Calculated properties

With r²SCAN, we obtain for Ba2Pd6AuB (R-3m) a Ba-5d N(EF) per eV per Ba atom of 0.18, a Pd-4d N(EF) per eV per Pd atom of 0.095, an Au-5d N(EF) per eV per Au atom of 0.047 and a B-2p N(EF) per eV per B atom of 0.30.

Calculations on LaMn5Si3 (Cmcm, no. 63) with r²SCAN yield a La-5d N(EF) per eV per La atom of 0.51, a La-4f N(EF) per eV per La atom of 0.078, a Mn-3d N(EF) per eV per Mn atom of 0.70 and a Si-3p N(EF) per eV per Si atom of 0.14.

Calculations on Sc2MgAu2Zn2Al (P-4m2, no. 115) with r²SCAN yield a Sc-3d N(EF) per eV per Sc atom of 0.49, an Au-5d N(EF) per eV per Au atom of 0.056, a Zn-3d N(EF) per eV per Zn atom of 0.006 and an Al-3p N(EF) per eV per Al atom of 0.21.

Calculations on Y2AlGe2 (P4/mbm, no. 127) with r²SCAN yield an Y-4d N(EF) per eV per Y atom of 0.46, an Al-3p N(EF) per eV per Al atom of 0.14, a Ge-4s N(EF) per eV per Ge atom of 0.061 and a Ge-4p N(EF) per eV per Ge atom of 0.20.

Calculations on KZn13 (Fm-3c) with r²SCAN yield a Zn-3d N(EF) per eV per Zn atom of 0.002.

With r²SCAN, we obtain for Sr2AuZn3Ge4 (P-4m2, no. 115) a Sr-4d N(EF) per eV per Sr atom of 0.26, an Au-5d N(EF) per eV per Au atom of 0.14, a Zn-3d N(EF) per eV per Zn atom of 0.015, a Ge-4s N(EF) per eV per Ge atom of 0.029 and a Ge-4p N(EF) per eV per Ge atom of 0.44.

Calculations on Fe3Al (R-3m) with r²SCAN yield a Fe-3d N(EF) per eV per Fe atom of 0.46 and an Al-3p N(EF) per eV per Al atom of 0.20.

Calculations on Mg2TaPd9 (P4/mmm) with r²SCAN yield a Ta-5d N(EF) per eV per Ta atom of 0.59 and a Pd-4d N(EF) per eV per Pd atom of 0.60.

Calculations on BaMg6 (Pnma, no. 62) with r²SCAN yield a Ba-5d N(EF) per eV per Ba atom of 1.06.

Calculations on LaOs2Al2B (P4/mmm, no. 123) with r²SCAN yield a La-5d N(EF) per eV per La atom of 0.45, a La-4f N(EF) per eV per La atom of 0.062, an Os-5d N(EF) per eV per Os atom of 0.42, an Al-3p N(EF) per eV per Al atom of 0.17 and a B-2p N(EF) per eV per B atom of 0.024.

Calculations on La2MnPd3P4 (P-4m2) with r²SCAN yield a La-5d N(EF) per eV per La atom of 0.24, a La-4f N(EF) per eV per La atom of 0.075, a Mn-3d N(EF) per eV per Mn atom of 0.40, a Pd-4d N(EF) per eV per Pd atom of 0.26 and a P-3p N(EF) per eV per P atom of 0.27.

Calculations on Ta2MoGa (P4/mmm) with r²SCAN yield a Ta-5d N(EF) per eV per Ta atom of 0.83, a Mo-4d N(EF) per eV per Mo atom of 0.36, a Ga-4s N(EF) per eV per Ga atom of 0.020 and a Ga-4p N(EF) per eV per Ga atom of 0.14.

With r²SCAN, we obtain for LaRuGeN (P4/nmm, no. 129) a La-5d N(EF) per eV per La atom of 0.23, a La-4f N(EF) per eV per La atom of 0.040, a Ru-4d N(EF) per eV per Ru atom of 0.82, a Ge-4s N(EF) per eV per Ge atom of 0.022, a Ge-4p N(EF) per eV per Ge atom of 0.085 and a N-2p N(EF) per eV per N atom of 0.051.

With r²SCAN, we obtain for MgZn6Ga2 (Immm, no. 71) a Zn-3d N(EF) per eV per Zn atom of 0.009, a Ga-4s N(EF) per eV per Ga atom of 0.15 and a Ga-4p N(EF) per eV per Ga atom of 0.29.

Calculations on Y6ScIn5 (Immm, no. 71) with r²SCAN yield an Y-4d N(EF) per eV per Y atom of 0.77, a Sc-3d N(EF) per eV per Sc atom of 0.92, an In-5s N(EF) per eV per In atom of 0.022 and an In-5p N(EF) per eV per In atom of 0.25.

With r²SCAN, we obtain for GaTi4Se8 (R-3m, no. 166) a Ga-4s N(EF) per eV per Ga atom of 0.064, a Ga-4p N(EF) per eV per Ga atom of 0.027, a Ti-3d N(EF) per eV per Ti atom of 0.99 and a Se-4p N(EF) per eV per Se atom of 0.077.